First-principles data

Q: What does PET-OMAD-S (machine-learned potential) give for xenotime-type LuAsO4?
A: The arithmetic mean of the Voigt and Reuss shear moduli is 55.27 GPa, the Hill Young's modulus EH is 143.4 GPa, the stiffness matrix element C11 is 187.6 GPa, the stiffness matrix element C12 is 54.01 GPa, the stiffness matrix element C13 is 76.47 GPa and the stiffness matrix element C33 is 312.1 GPa.

Task: estimate the r²SCAN result for La2B3N3 (P-62m).
Answer: density 5.15 g/cm³, energy above the convex hull of competing phases 475 meV/atom and N(EF) 0.42 per eV per atom

Q: What does GFN1-xTB (tight binding) give for zinc blende BN (ε_biax = +3% in the (001) plane)?
A: The ΔE vs. the undeformed cell is 26.38 meV/atom and the average in-plane stress (σxx + σyy)/2 (tensile > 0) is 22.93 GPa.

Q: What does GGA-PBE give for NiCu2Al (P2/m)?
A: The N(E) within ~0.2 eV of EF is 0.451 states/eV per atom, the average electron speed at the Fermi level is 5.344 10⁵ m/s, the arithmetic mean of the Voigt and Reuss shear moduli is 48.35 GPa, the Hill Young's modulus EH is 130.7 GPa, the Hill-averaged Poisson ratio is 0.351 and the longitudinal wave velocity of the polycrystalline aggregate is 5.403 km/s.

Task: estimate the r²SCAN result for Ba2Pt9B6 (P6/mmm).
Answer: density 12.99 g/cm³, E_coh per atom 5.93 eV atom⁻¹ and N(EF) 0.22 per eV per atom

Task: estimate the r²SCAN result for Na32O15 (Im-3m).
Answer: V/N 14.5 Å³/atom

Task: estimate the r2SCAN, from the Fermi surface result for Cs3Tl5 (C2/c).
Answer: mean plasma frequency 1.25 eV

Task: estimate the MS2 result for ReAg2Cl6 (R-3).
Answer: theoretical bandgap 0.90 eV

Q: What does GGA-PBEsol give for GaBP2 (P-4m2)?
A: The largest normal-mode wavenumber at the simulation cell's Brillouin-zone center is 675.0 cm-1.

Task: estimate the HSE06@PBE result for the (001) surface of GaNbO4 (C2/m) (slab thickness = 12.6 Å).
Answer: theoretical bandgap 5.35 eV

Q: What does GGA-PBEsol give for LiCaHg (P-6m2) (wavelength: 633, thickness: 10)?
A: The lowest of the three principal plasma energies is 4.93 eV, the plasma frequency anisotropy ωp,mid/ωp,max along the principal axes is 1, the energy width ΔE of the transparent range above the lowest plasmon resonance is 0.00 eV, the reflectivity at 633 nm is 85 %, the plasmonic quality factor −ε1/ε2 at 633 nm is 2.94 and the lightness index L* is 93.

Q: What does r²SCAN give for CsBiBr2F2 (P4/mmm)?
A: The density is 4.55 g/cm³ and the energy above the convex hull of competing phases is 60 meV/atom.